Simulation summary

Bi₂Se₃ (0001) covered by Ti₃SiC₂ (0001); r²SCAN+rVV10 with HSE06 band edges (remark: this method failed a lab check: a barrier's change between two metals on one substrate); Schottky barrier height for holes: 0.84 eV
β-Si3N4 on Si(111); r²SCAN with HSE06 band edges (remark: this method missed its lab check); hole tunneling barrier: 1.39 eV; barrier from the valence band of Si to the conduction band of β-Si₃N₄: 4.56 eV [measured: the interface of Si with Si3N4 (amorphous): valence band offset = 2 eV (Si's edge is the higher, film)]
Bi₃Ni/a-ZrO₂; r²SCAN with HSE06 band edges (remark: a learned potential made the glass; doubtful); Schottky barrier height for holes: 3.59 eV
PtV/a-SiO₂; r²SCAN with HSE06 band edges (remark: a learned potential made the glass; doubtful); Schottky barrier height for holes: 4.744 eV
amorphous Ti0.7Ta0.3O2.15 on 4H-SiC; r²SCAN with hybrid band edges (remark: a learned potential made the glass); hole tunneling barrier: 2.01 eV
Lu₃Ti/a-ZrO₂; r²SCAN with HSE06 band edges (remark: a learned potential made the glass; doubtful); Schottky barrier height for holes: 4.32 eV
amorphous Si0.9La0.1O1.19N0.51 on GaN; r²SCAN with hybrid band edges (remark: a learned potential made the glass); hole tunneling barrier: 0.035 eV
CoPt/a-HfSiO₄; r²SCAN with HSE06 band edges (remark: a learned potential made the glass; doubtful); Schottky barrier height for holes: 3.883 eV
In₃W/a-ZrO₂; r²SCAN with HSE06 band edges (remark: a learned potential made the glass; doubtful); Schottky barrier height for holes: 3.917 eV
crystalline Ti₃Zr/a-HfO₂, interfacial oxygen 7 nm⁻²; r²SCAN with HSE06 band edges (remark: a learned potential made the glass; doubtful); Schottky barrier height for holes: 4.479 eV
MgMo/a-HfSiO₄; r²SCAN with HSE06 band edges (remark: a learned potential made the glass; doubtful); Schottky barrier height for holes: 5.04 eV
amorphous Ta0.8Hf0.2O2.4 on 4H-SiC; r²SCAN with hybrid band edges (remark: a learned potential made the glass); hole tunneling barrier: 2.167 eV
crystalline Zr3Hf on amorphous ZrO2 with 4.5 O/nm² between them; r²SCAN with HSE06 band edges (remark: a learned potential made the glass; doubtful); Schottky barrier height for holes: 4.383 eV
a-Sc₀.₇Zr₀.₃O₁.₂N₀.₃ in contact with GaN; r²SCAN with hybrid band edges (remark: a learned potential made the glass); hole tunneling barrier: 0.063 eV
largely disordered NiTi/a-ZrO₂; r²SCAN with HSE06 band edges (remark: a learned potential made the glass; doubtful); Schottky barrier height for holes: 4.117 eV
largely disordered Al₃Cd/a-ZrO₂, interfacial oxygen 4.5 nm⁻²; r²SCAN with HSE06 band edges (remark: a learned potential made the glass; doubtful); Schottky barrier height for holes: 4.373 eV
Au₃Lu/a-Al₂O₃; r²SCAN with HSE06 band edges (remark: a learned potential made the glass; doubtful); Schottky barrier height for holes: 4.18 eV
a-La₀.₆Y₀.₄O₁.₅ in contact with 4H-SiC; r²SCAN with hybrid band edges (remark: a learned potential made the glass); hole tunneling barrier: 2.122 eV
a-SnTiO₄ in contact with 4H-SiC; r²SCAN with hybrid band edges (remark: a learned potential made the glass); hole tunneling barrier: 2.001 eV
largely disordered AlPd/a-Al₂O₃, interfacial oxygen 7 nm⁻²; r²SCAN with HSE06 band edges (remark: a learned potential made the glass; doubtful); Schottky barrier height for holes: 4.056 eV
crystalline CrW on amorphous HfSiO4 with 4.5 O/nm² between them; r²SCAN with HSE06 band edges (remark: a learned potential made the glass; doubtful); Schottky barrier height for holes: 3.851 eV
amorphous Y0.6Be0.4O1.3 on GaN; r²SCAN with hybrid band edges (remark: a learned potential made the glass); hole tunneling barrier: 1.427 eV